{"formula": "hexagonal GdZnGa", "sg": "P6_3/mmc, no. 194", "xc": "DFT (r2SCAN)", "minimum Zn–Ga interatomic distance [Å]": 2.54, "minimum Gd–Ga interatomic distance [Å]": 3.13}
{"formula": "ScMo2Al", "sg": "F-43m", "xc": "DFT (r2SCAN)", "shortest Mo–Mo bond length [Å]": 2.78, "minimum Sc–Al interatomic distance [Å]": 2.78, "minimum Sc–Mo interatomic distance [Å]": 2.78}